Simulation summary

Compound & Symmetry & Theory & Volume per atom [Å3/atom] \\
\hline
ordered Cd₀.₅Zn₀.₅S & P4̄m2 & PET-MAD-S 1.6+D3(BJ) (machine-learned potential) & 21.9 \\